Computed values

With r2SCAN meta-GGA, we obtain for Ni in Au a slope of the stacking-fault energy of 4.564 mJ/m² per at.%, a stacking-fault energy of the pure metal of 32.428 mJ/m² and a volume added per dissolved atom of -6.480 Å³.
With r2SCAN meta-GGA, we obtain for Mn2Ni4Zn3 (P-3m1, #164) an electrons per atom (filled shells, Mn 3d) of 5.7, a band centre from the Fermi level (filled shells, Mn 3d) of -2.84 eV, an electrons per atom (filled shells, Ni 3d) of 9.0, a band centre from the Fermi level (filled shells, Ni 3d) of -2.10 eV, an electrons per atom (filled shells, Zn 3d) of 10 and a band centre from the Fermi level (filled shells, Zn 3d) of -7.48 eV.
With r2SCAN meta-GGA, we obtain for CsTlO2 (P63/mmc) a density-of-states mass of the electrons of 0.34 mₑ, a density-of-states mass of the holes of 8.72 mₑ, an electrons' least distance to the next band, among the states near their edge of 0.72 eV, an electron mass in the lightest direction of 0.35 mₑ, an electron mass in the heaviest direction of 0.35 mₑ and a distance from the electrons' edge to the other spin's of 0.00 eV.
With MS0, we obtain for the (001) surface plane of BaSnS3 (Pnma, #62) (thickness t = 7.3 Å) (remark: doubtful: it includes the strain energy of another functional's geometry) a surface energy of 0.59 J/m2.
Calculations on NiP (nickel monophosphide) (P6_3/mmc, #194) with r2SCAN meta-GGA yield a shear modulus of 72 GPa and a Young's modulus of 190 GPa.
Calculations on Tl3Al2F9 (R-3c, #167) with r2SCAN meta-GGA yield an energy above hull of 29 meV/atom, a cohesive energy of 4.57 eV/atom, a density of 6.44 g/cm³ and a formation energy with spin-orbit coupling of -3.001 eV/atom.
With r2SCAN meta-GGA, we obtain for PtSi3As2 (P1, #1) a hole mass (at 17° from [101]) of 0.16 m_e, a hole mass (at 19° from [1−10]) of 0.62 m_e and a hole mass (at 18° from [11−1]) of 0.78 m_e.
Calculations on the interface of Ga0.625In0.375As with Al0.375Ga0.625As0.5625Sb0.4375, pseudomorphic on InP(001) with HSE06 with spin–orbit coupling yield an electron barrier from the first layer into the second of 0.746 eV, a hole barrier from the first layer into the second of -0.132 eV, a calculated first layer's gap of 0.602 eV and a calculated second layer's gap of 1.216 eV.
Calculations on Bi2O2(SeO4) (Ccce, #68) with r2SCAN meta-GGA yield a gap slope with pressure of 1.4 meV/GPa, a calculated gap slope with log volume of -0.16 eV, a calculated least direct gap slope with log volume of -0.12 eV and a hydrostatic bulk modulus of 116 GPa.
Calculations on CaIrSn2 (Cmcm, #63) with r2SCAN meta-GGA yield a nearest neighbours (Ir–Sn) of 2.73 Å and a nearest neighbours (Ca–Ir) of 3.03 Å.
With r2SCAN meta-GGA, we obtain for Zr2Co5ZnB2 (P4/mbm, #127) a resistivity times mean free path along worst axis of 105 ×10⁻¹⁶ Ω m².
Calculations on the 193Ir Mössbauer spectrum of NiIrSe4 (C2/m) with r²SCAN+rVV10 yield an isomer shift against Ir metal (Ir) of -0.43 mm/s.
With r²SCAN with HSE06 band edges, we obtain for an Ir_Si center in Si (silicon) a transition level above valence band (+1/0) of 0.54 eV, a transition level below conduction band (+1/0) of 0.60 eV, a transition level above valence band (0/-1) of 0.95 eV and a transition level below conduction band (0/-1) of 0.20 eV. When Si (Fd-3m) is measured, the defect level below the conduction band is 0.62 eV (for Ir, donor, substitutional, DLTS) and the defect level below the conduction band is 0.24 eV (for Ir, acceptor, substitutional, DLTS).
With r²SCAN+rVV10 with HSE06 band edges, we obtain for a V_Ag center in Ag2MgSiTe4 (I-42m, #121) (in the growth environment that most promotes this defect) a formation energy with Fermi level in mid gap of -0.04 eV.
Calculations on Sc2InAl3N6 (P-3m1) with GAM yield a static dielectric constant of 42.3.
Calculations on MgZr3C (Cmcm, #63) with r2SCAN meta-GGA yield a bulk modulus of 100 GPa.